DFT results

Within r2SCAN+U+rVV10, CrF₅ in Pnma is found to have a unit cell volume (Z = 4) of 322.1 Å³.

GdMgPd in P6̄2m was studied in DFT (r2SCAN), where its cell volume V (9 atoms) equals 198.2 Å³.

Al₃As₂Sb in I4̄m2 was studied in DFT (r2SCAN), where its cell volume (Z = 2) equals 299.6 Å³.

Within DFT-PBEsol, LiSc₃Al₃Ge₂ in P6̄2m is found to have a unit cell volume of 154.4 Å³ and a number of atoms in the cell of 9.